Computed values

We ran DFT (LDA) on InCuO₂ (P4mm, tetragonal) and found that its unit cell volume is 46.00 Å³ and its number of formula units Z is 1.

When KO₃ (P2₁, monoclinic) is calculated with DFT-r2SCAN, the unit cell volume (8 atoms) is 125.0 Å³.